1. tetragonal Ag₂HgGeS₄ (I4̄2m): r²SCAN mean atoms-in-molecules (AIM) charge on Ag 0.45 e, mean atoms-in-molecules (AIM) charge on Hg 0.62 e, mean atoms-in-molecules (AIM) charge on Ge 1.42 e, mean atoms-in-molecules (AIM) charge on S -0.73 e
2. Pd8GeSb2 (C2/m): r²SCAN mean atoms-in-molecules (AIM) charge on Pd -0.22 e, mean atoms-in-molecules (AIM) charge on Ge 0.50 e, mean atoms-in-molecules (AIM) charge on Sb 0.61 e